First-principles data

DD-RSH-CAM run on C8H13CdCl2N5O4 in P-1, H vacancy finished: transition level ε(+/−) measured from the VBM = 3.18 eV, transition level ε(+/−) measured down from the CBM = 3.11 eV
HSE06 run on In6WO12 in R-3, C replacing O (C_O), Wyckoff position 18f (0.02, 0.18, 0.88) (remark: further charges may be stable) finished: transition level ε(4+/2−) measured from the VBM = 3.08 eV, transition level ε(4+/2−) measured down from the CBM = 0.67 eV